Simulation summary

Formula	Space group	Method	Result
InHgBa2	Fm-3m, cubic	PBEsol	unit-cell volume 567.1 Å³; number of formula units Z 4
NaCl-type ScAs	-	PW91	unit-cell volume 165.6 Å³; number of formula units Z 4
K4CdBi2	R-3m	LDA	unit-cell volume (hexagonal axes, 21 atoms) 898.8 Å³
CuNi2PtO5	P21/m	r2SCAN+U	unit-cell volume 190.4 Å³; number of formula units Z 2
hexagonal K3Sb	-	LDA	unit-cell volume 310.3 Å³; number of atoms in the cell 8
TlRbS2	P-6m2, hexagonal	r2SCAN	unit-cell volume (Z = 1) 129.4 Å³; volume per atom 32.36 Å³
RhMo3	P63/mmc, hexagonal	r2SCAN+SOC	unit-cell volume (8 atoms) 121.5 Å³
Ta2Ni	Fm-3m, cubic	PET-OMat-S (machine-learned potential)	unit-cell volume 209.7 Å³; number of atoms in the cell 12
L12 Cu3Pd	Pm-3m, cubic	vdW-DF2	unit-cell volume (Z = 1) 56.83 Å³; volume per atom 14.21 Å³
ZnGaSnBi3	Imm2	HSE06	unit-cell volume 407.9 Å³; number of formula units Z 2; volume per atom 33.99 Å³
orthorhombic Ag2SO4	-	rVV10	unit-cell volume 787.9 Å³; number of formula units Z 8
NbZr2Ge2	P4/mbm, tetragonal	r2SCAN	unit-cell volume 185.0 Å³; number of formula units Z 2
Ni2RhSc3Si3	Amm2, orthorhombic	PET-OMat-S (machine-learned potential)	unit-cell volume (18 atoms) 273.4 Å³
C6H4BClF3NO2	C2/c, monoclinic	SevenNet-0+D3(BJ) (machine-learned potential)	unit-cell volume 1645 Å³; number of formula units Z 8; volume per atom 11.42 Å³
Ba4Sb2O	Pcca, orthorhombic	SCAN	unit-cell volume 1082 Å³; number of formula units Z 4
Al2Co	Cmmm, orthorhombic	LDA	unit-cell volume 146.9 Å³; number of formula units Z 4
K2N4O3	P-421m, tetragonal	r2SCAN+rVV10	unit-cell volume 265.7 Å³; number of atoms in the cell 18
KNa2Ag3P2	R-3m	r2SCAN	unit-cell volume (hexagonal axes) 555.1 Å³; number of atoms in the cell 24
cotunnite-type ZrO2	Pnma, orthorhombic	r2SCAN+D3(BJ)	unit-cell volume 120.2 Å³; number of atoms in the cell 12; volume per atom 10.02 Å³
UAgSmO5	Pbca, orthorhombic	r2SCAN	unit-cell volume (Z = 8) 943.4 Å³
Ru4O5	Cmcm, orthorhombic	PBEsol	unit-cell volume (36 atoms) 370.6 Å³
Bi2SbSe5	P-3m1	r2SCAN+rVV10	unit-cell volume (8 atoms) 223.0 Å³
MnFeCoAl	F-43m	PBEsol	unit-cell volume 176.8 Å³; number of formula units Z 4
ZnPd2Ba	R-3m, rhombohedral	r2SCAN	unit-cell volume (hexagonal axes, 12 atoms) 280.8 Å³
SnGeMoO6	P42nm, tetragonal	r2SCAN	unit-cell volume 197.1 Å³; number of formula units Z 2
AgYLaSc	P4mm, tetragonal	LDA	unit-cell volume 98.16 Å³; number of atoms in the cell 4; volume per atom 24.54 Å³
Fe2Si3	P-4c2, tetragonal	PET-OMAD-S (machine-learned potential)	unit-cell volume (Z = 4) 233.4 Å³; volume per atom 11.67 Å³
InGa3P4	P3m1	r2SCAN+D3(BJ)	unit-cell volume 170.3 Å³; number of formula units Z 1; volume per atom 21.29 Å³
SnSc4S3	Pnnm, orthorhombic	r2SCAN	unit-cell volume (16 atoms) 316.8 Å³
Al3InNP3	Cm	GFN1-xTB (tight binding)	unit-cell volume (16 atoms) 325.0 Å³
MoNb3Se8	P63/mmc, hexagonal	r2SCAN+rVV10	unit-cell volume (Z = 2) 515.8 Å³; volume per atom 21.49 Å³
Ga3InBAs5	R3m, rhombohedral	GFN1-xTB (tight binding)	unit-cell volume (hexagonal axes) 660.1 Å³; number of formula units Z 3